Na2CuMnO4 (#10) by r²SCAN + spin-orbit coupling → magneto-crystalline anisotropy energy density K_MCA 1.04 MJ/m³, magnetic anisotropy energy (MAE) 0.57 meV per magnetic atom
V2Co2Zn (#127) by r²SCAN + spin-orbit coupling → magneto-crystalline anisotropy energy density K_MCA 0.35 MJ/m³
Sr2MnPt3Ge4 (P-4m2) by r²SCAN + spin-orbit coupling → magneto-crystalline anisotropy energy density K_MCA 0.52 MJ/m³, magnetic anisotropy energy (MAE) 0.64 meV per magnetic atom, μ₀H_a 6.0 T, hardness parameter κ 3.71, theoretical maximum energy product 9 kJ/m³, total spin magnetisation (μ₀M_spin) 0.22 T
BaMnIrP2 (#119) by r²SCAN + spin-orbit coupling → magneto-crystalline anisotropy energy density K_MCA -9.27 MJ/m³, magnetic anisotropy energy (MAE) -5.8 meV per magnetic atom